{"compound": "CaIn4MnO8", "space_group": "R3m", "method": "r2SCAN+U", "Ca 3d projected DOS at the Fermi level (states/eV per Ca atom)": 0.006, "Mn 3d projected DOS at the Fermi level (states/eV per Mn atom)": 0.25, "In 5s projected DOS at the Fermi level (states/eV per In atom)": 0.004, "In 5p projected DOS at the Fermi level (states/eV per In atom)": 0.002, "O 2p projected DOS at the Fermi level (states/eV per O atom)": 0.031}
{"compound": "PtSrTi", "space_group": "P4/nmm", "method": "r2SCAN", "Sr 4d projected DOS at the Fermi level (states/eV per Sr atom)": 0.63, "Ti 3d projected DOS at the Fermi level (states/eV per Ti atom)": 1.27, "Pt 5d projected DOS at the Fermi level (states/eV per Pt atom)": 0.13}
{"compound": "As2Au4Ba", "space_group": "C2/m", "method": "r2SCAN+rVV10", "Ba 5d projected DOS at the Fermi level (states/eV per Ba atom)": 0.15, "Au 5d projected DOS at the Fermi level (states/eV per Au atom)": 0.089, "As 4s projected DOS at the Fermi level (states/eV per As atom)": 0.018, "As 4p projected DOS at the Fermi level (states/eV per As atom)": 0.45}
{"compound": "IrPd3Se8", "space_group": "R-3m", "method": "r2SCAN+rVV10", "Pd 4d projected DOS at the Fermi level (states/eV per Pd atom)": 0.11, "Ir 5d projected DOS at the Fermi level (states/eV per Ir atom)": 0.75, "Se 4p projected DOS at the Fermi level (states/eV per Se atom)": 0.37}
{"compound": "Nb4Mo3Re", "space_group": "Pmmm", "method": "r2SCAN", "Nb 4d projected DOS at the Fermi level (states/eV per Nb atom)": 0.33, "Mo 4d projected DOS at the Fermi level (states/eV per Mo atom)": 0.57, "Re 5d projected DOS at the Fermi level (states/eV per Re atom)": 0.41}
{"compound": "Sr2GaSbP", "space_group": "P21/m", "method": "r2SCAN+rVV10", "Sr 4d projected DOS at the Fermi level (states/eV per Sr atom)": 0.39, "Ga 4s projected DOS at the Fermi level (states/eV per Ga atom)": 0.13, "Ga 4p projected DOS at the Fermi level (states/eV per Ga atom)": 0.50, "Sb 5s projected DOS at the Fermi level (states/eV per Sb atom)": 0.053, "Sb 5p projected DOS at the Fermi level (states/eV per Sb atom)": 0.32, "P 3p projected DOS at the Fermi level (states/eV per P atom)": 0.20}
{"compound": "Au2BaPd", "space_group": "R-3m", "method": "r2SCAN", "Ba 5d projected DOS at the Fermi level (states/eV per Ba atom)": 0.51, "Pd 4d projected DOS at the Fermi level (states/eV per Pd atom)": 0.50, "Au 5d projected DOS at the Fermi level (states/eV per Au atom)": 0.11}
{"compound": "AgAl2Au6", "space_group": "Amm2", "method": "r2SCAN", "Ag 4d projected DOS at the Fermi level (states/eV per Ag atom)": 0.038, "Au 5d projected DOS at the Fermi level (states/eV per Au atom)": 0.056, "Al 3p projected DOS at the Fermi level (states/eV per Al atom)": 0.32}
{"compound": "Hf6PdGa2", "space_group": "P-62m", "method": "r2SCAN", "Hf 5d projected DOS at the Fermi level (states/eV per Hf atom)": 0.87, "Pd 4d projected DOS at the Fermi level (states/eV per Pd atom)": 0.14, "Ga 4s projected DOS at the Fermi level (states/eV per Ga atom)": 0.016, "Ga 4p projected DOS at the Fermi level (states/eV per Ga atom)": 0.21}
{"compound": "NbRh2V", "space_group": "P4/mmm", "method": "r2SCAN", "Nb 4d projected DOS at the Fermi level (states/eV per Nb atom)": 0.65, "V 3d projected DOS at the Fermi level (states/eV per V atom)": 0.81, "Rh 4d projected DOS at the Fermi level (states/eV per Rh atom)": 0.26}
{"compound": "Ge6La11Pd4", "space_group": "C2/m", "method": "r2SCAN", "La 5d projected DOS at the Fermi level (states/eV per La atom)": 0.73, "La 4f projected DOS at the Fermi level (states/eV per La atom)": 0.058, "Pd 4d projected DOS at the Fermi level (states/eV per Pd atom)": 0.10, "Ge 4s projected DOS at the Fermi level (states/eV per Ge atom)": 0.007, "Ge 4p projected DOS at the Fermi level (states/eV per Ge atom)": 0.17}
{"compound": "Ag4Sn2Sr3", "space_group": "C2/m", "method": "r2SCAN", "Sr 4d projected DOS at the Fermi level (states/eV per Sr atom)": 0.62, "Ag 4d projected DOS at the Fermi level (states/eV per Ag atom)": 0.063, "Sn 5s projected DOS at the Fermi level (states/eV per Sn atom)": 0.031, "Sn 5p projected DOS at the Fermi level (states/eV per Sn atom)": 1.06}
{"compound": "FeCuSb2", "space_group": "P-3m1", "method": "r2SCAN", "Fe 3d projected DOS at the Fermi level (states/eV per Fe atom)": 0.86, "Cu 3d projected DOS at the Fermi level (states/eV per Cu atom)": 0.17, "Sb 5s projected DOS at the Fermi level (states/eV per Sb atom)": 0.041, "Sb 5p projected DOS at the Fermi level (states/eV per Sb atom)": 0.38}
{"compound": "La3GeSi", "space_group": "Pmmn", "method": "r2SCAN", "La 5d projected DOS at the Fermi level (states/eV per La atom)": 0.89, "La 4f projected DOS at the Fermi level (states/eV per La atom)": 0.091, "Ge 4s projected DOS at the Fermi level (states/eV per Ge atom)": 0.019, "Ge 4p projected DOS at the Fermi level (states/eV per Ge atom)": 0.15, "Si 3p projected DOS at the Fermi level (states/eV per Si atom)": 0.12}
{"compound": "AsLaNiRhSb", "space_group": "P4/nmm", "method": "r2SCAN", "As 4s projected DOS at the Fermi level (states/eV per As atom)": 0.021, "As 4p projected DOS at the Fermi level (states/eV per As atom)": 0.11}
{"compound": "Pt7Bi", "space_group": "Fm-3m", "method": "r2SCAN", "Pt 5d projected DOS at the Fermi level (states/eV per Pt atom)": 1.28, "Bi 6s projected DOS at the Fermi level (states/eV per Bi atom)": 0.064, "Bi 6p projected DOS at the Fermi level (states/eV per Bi atom)": 0.15}